First-principles data

ThHgAsP (space group P3m1) | PBEsol, harmonic | ratio of the lowest phonon gap's upper edge to its lower (1 if there is no gap) by PBEsol: 1.16 | zero-point energy by PBEsol: 25.5 meV per atom | vibrational entropy at 298 K by PBEsol: 167.2 J/(mol K)
MgPd2Ga (space group Fm-3m) | PBEsol, harmonic | ratio of the lowest phonon gap's upper edge to its lower (1 if there is no gap) by PBEsol: 1.68 | zero-point energy by PBEsol: 29.2 meV per atom | vibrational entropy at 298 K by PBEsol: 143.6 J/(mol K) | harmonic heat capacity at 298 K by PBEsol: 94.0 J/(mol K)
YAcS2 (space group R-3m) | PBEsol, harmonic | ratio of the lowest phonon gap's upper edge to its lower (1 if there is no gap) by PBEsol: 1.9 | zero-point energy by PBEsol: 33.3 meV per atom | vibrational entropy at 298 K by PBEsol: 132.8 J/(mol K) | harmonic heat capacity at 298 K by PBEsol: 92.8 J/(mol K)
BaBeSi2Te6 (space group P1), element: Ba | PBEsol, harmonic | ratio of the lowest phonon gap's upper edge to its lower (1 if there is no gap) by PBEsol: 1.12 | zero-point energy by PBEsol: 31.1 meV per atom | vibrational entropy at 298 K by PBEsol: 409 J/(mol K) | mean frequency of Ba's vibrations by PBEsol: 49 cm⁻¹ | mean force constant of Ba by PBEsol: 22 N/m | root-mean-square displacement of Ba along one axis at 0 K by PBEsol: 0.053 Å
GdAg4In (space group F-43m) | PBEsol, harmonic | ratio of the lowest phonon gap's upper edge to its lower (1 if there is no gap) by PBEsol: 1.1 | zero-point energy by PBEsol: 19.4 meV per atom | vibrational entropy at 298 K by PBEsol: 271.2 J/(mol K)
Ra2PdZrO6 (space group Fm-3m) | PBEsol, harmonic | ratio of the lowest phonon gap's upper edge to its lower (1 if there is no gap) by PBEsol: 1.09 | zero-point energy by PBEsol: 55.0 meV per atom | vibrational entropy at 298 K by PBEsol: 235 J/(mol K)
K5Na3S4 (space group P-42m) | PBEsol, harmonic | ratio of the lowest phonon gap's upper edge to its lower (1 if there is no gap) by PBEsol: 1 | zero-point energy by PBEsol: 25.6 meV per atom | vibrational entropy at 298 K by PBEsol: 449 J/(mol K)
ZrAs2 (space group P4/nmm) | PBEsol, harmonic | ratio of the lowest phonon gap's upper edge to its lower (1 if there is no gap) by PBEsol: 1 | zero-point energy by PBEsol: 31.0 meV per atom | vibrational entropy at 298 K by PBEsol: 96.9 J/(mol K)
NiSiSe (space group Pca21) | PBEsol, harmonic | ratio of the lowest phonon gap's upper edge to its lower (1 if there is no gap) by PBEsol: 1.12 | zero-point energy by PBEsol: 44.2 meV per atom | vibrational entropy at 298 K by PBEsol: 74.7 J/(mol K)
TiVH3 (space group P4/nmm), element: H | PBEsol, harmonic | ratio of the lowest phonon gap's upper edge to its lower (1 if there is no gap) by PBEsol: 3.24 | zero-point energy by PBEsol: 161.2 meV per atom | vibrational entropy at 298 K by PBEsol: 51.0 J/(mol K) | harmonic heat capacity at 298 K by PBEsol: 51.0 J/(mol K) | mean frequency of H's vibrations by PBEsol: 1282 cm⁻¹ | root-mean-square displacement of H along one axis at 298 K by PBEsol: 0.127 Å
BaCo2Al9 (space group P6/mmm), element: Al | PBEsol, harmonic | ratio of the lowest phonon gap's upper edge to its lower (1 if there is no gap) by PBEsol: 1.31 | zero-point energy by PBEsol: 44.6 meV per atom | vibrational entropy at 298 K by PBEsol: 306 J/(mol K) | mean frequency of Al's vibrations by PBEsol: 259 cm⁻¹ | mean force constant of Al by PBEsol: 120 N/m | root-mean-square displacement of Al along one axis at 0 K by PBEsol: 0.0529 Å
NaRhGe (space group P4/nmm), element: Rh | PBEsol, harmonic | ratio of the lowest phonon gap's upper edge to its lower (1 if there is no gap) by PBEsol: 1.17 | zero-point energy by PBEsol: 31.3 meV per atom | vibrational entropy at 298 K by PBEsol: 98.4 J/(mol K) | mean frequency of Rh's vibrations by PBEsol: 168 cm⁻¹ | mean force constant of Rh by PBEsol: 201 N/m | root-mean-square displacement of Rh along one axis at 0 K by PBEsol: 0.0358 Å